Computed values

AgScO₂ (silver scandium oxide) (space group R-3m, #166), wavelength: 193 by HSE06 -> refractive index n at 193 nm from the HSE06 band structure 2.66, HSE06 birefringence at 193 nm 0.142